DFT results

GGA-PBEsol run on titanium(III) oxyfluoride (TiOF) (P4/mmm, No. 123) finished: coherence length without defects = 261 nm, product of λ and the phonons' mean square energy = 636 meV², spread of the superconducting gap over the Fermi surface = 370 %, London penetration depth without defects = 45 nm, logarithmic mean energy of the phonons that couple = 28.2 meV